DFT results

TiTeSe (space group P3m1) was studied in rev-vdW-DF2, where its interlayer slip barrier (harder-to-shear interface if there are two) equals 1.58 meV/Å^2.